Calculations on Mg2BeC (R3m) (spin-orbit: if heavy) with phonons alone in r2SCAN, at 300 K yield a resistivity due to electron-phonon scattering at 300 K of 21.90 micro-ohm cm and a r2SCAN electron mean free path at 300 K, including any spin-orbit correction of 23.7 nm.